Task: estimate the N12-SX result for zinc-blende lead selenide.
Answer: cell volume V 321.9 Å³ and number of atoms in the cell 8

Task: estimate the PBEsol result for Zr4IrGa (P4/mcc).
Answer: cell volume V 237.4 Å³ and number of atoms in the cell 12

Q: What does r2SCAN+rVV10 give for CuCe2CsTe4 (Cmcm, no. 63)?
A: The cell volume V is 1130 Å³, the number of formula units Z is 4 and the volume per atom is 35.30 Å³.

Q: What does MACE-MPA-0 (machine-learned potential) give for ScCoAl5 (P4/mmm)?
A: The cell volume V is 113.3 Å³, the number of formula units Z is 1 and the volume per atom is 16.19 Å³.

Q: What does r2SCAN give for BaThP2 (R-3m)?
A: The cell volume V (hexagonal axes) is 360.7 Å³ and the number of atoms in the cell is 12.

Q: What does PBEsol give for NbNO (C2/m, no. 12)?
A: The cell volume V is 320.8 Å³ and the number of formula units Z is 8.

Task: estimate the r2SCAN result for strontium metatantalate (P4/mmm, no. 123).
Answer: cell volume V (Z = 1) 123.2 Å³

Task: estimate the SevenNet-l3i5 (machine-learned potential) result for PdSrCl6 (R-3, no. 148).
Answer: cell volume V (hexagonal axes) 634.8 Å³ and number of formula units Z 3